When SbAsP2 (Cm, #8) (at a temperature of 600 K) is calculated with r2SCAN+rVV10, the lattice heat conductivity is 4.7 W/m·K, the lattice contribution to thermal conductivity in the isotopically pure limit is 4.7 W/m·K, the phonon thermal conductivity for a grain size of 100 nm is 3.4 W/m·K, the lattice contribution to the thermal diffusivity is 2.7 mm²/s, the CV per unit volume is 1.73 MJ/(m³ K) and the heat-capacity-weighted phonon–phonon linewidth in per cent of frequency is 1.9.

When LuYLi6As4 (C2/m, #12) (+3% (100) biaxial strain, out-of-plane dimension fixed) is calculated with PET-OMat-S (machine-learned potential), the E_strain is 13.66 meV/atom and the mean biaxial stress (tension positive) is 3.921 GPa.

We ran r2SCAN meta-GGA on S_Cl in a sheet of TeAsCl (substitution level 1/12) (remark: doubtful) and found that its E_vac − EF is 5.35 eV.

We ran r2SCAN with HSE06 band edges on Sb_Sn in SnLa2S5 (Pbam, #55) and found that its trap level Et − Ev (0/+1) is 0.41 eV, its donor ionization energy (0/+1) is 0.19 eV, its acceptor ionization energy (-1/0) is 0.53 eV and its trap depth Ec − Et (-1/0) is 0.06 eV.

We ran PBEsol+DMFT on a two-dimensional crystal of MoTe2 (P-6m2, #187) (number of layers: 1) and found that its largest local d moment surviving at long times in the paramagnet is 0.000 Bohr magnetons and its largest instantaneous d-electron local moment is 1.785 Bohr magnetons.

We ran r2SCAN shifted to the HSE06 gap on AlScCu2O4 (P-3m1, #164) and found that its optical absorption edge at 1 μm⁻¹ (direct transitions only) is 3.64 eV, its computed offset of the absorption onset above the band gap is 0.24 eV, its optical absorption edge at 10 μm⁻¹ (direct transitions only) is 3.66 eV, its α at 589 nm (direct transitions only) is 0.00 per μm and its ideal PCE at 0.5 μm absorber thickness (direct transitions only) is 0.7 %.

We ran r2SCAN meta-GGA on Pt5BaSi12 (C2/m, #12) and found that its shortest Si–Si distance is 2.32 Å, its shortest Pt–Si bond length is 2.41 Å and its shortest Ba–Si bond length is 3.34 Å.

We ran r2SCAN + SOC on holes in the valence band of Pd2Sb (Cmc21, #36) (remark: The undoped crystal's own electrons and holes change the coefficient by 10 μV/K or more up to 10²¹ per cm³ at 300 K, up to 10²¹ at 600 K and up to 10²¹ at 900 K, and the second set's often at heavier doping and lower temperature too. Those values, of which some even have their sign reversed, hang on the overlap, and on giving electrons and holes the same relaxation time. HSE06 gives these bands no gap) and found that its peak τ-scaled power factor σS²/τ at 300 K is 0.00082 ×10¹⁰ W/(m K² s), its peak τ-scaled power factor σS²/τ at 600 K is 0.85 ×10¹⁰ W/(m K² s) and its peak τ-scaled power factor σS²/τ at 900 K is 3.1 ×10¹⁰ W/(m K² s).